[PBEsol] orthorhombic GaAl2NAs2 (space group Imm2): cell volume V = 217.4 Å³, number of atoms in the cell = 12
[r²SCAN+rVV10] orthorhombic (NO)(BrOF4) (space group Pnma): volume of the unit cell = 441.0 Å³, number of atoms in the cell = 32